LAK gives B2 TiRu (Pm-3m) a unit cell volume of 30.04 Å³, a number of atoms in the cell of 2 and a volume per atom of 15.02 Å³.

r2SCAN predicts that SrIn4Ga2 (Cmmm, orthorhombic) has a unit cell volume (Z = 2) of 357.1 Å³ and a volume per atom of 25.51 Å³.

HSE06 predicts that LiZn2BS4 (Pna21) has a unit cell volume of 553.0 Å³ and a number of atoms in the cell of 32.

PBEsol gives InAlNAs (P3m1, trigonal) a unit cell volume (Z = 1) of 76.29 Å³.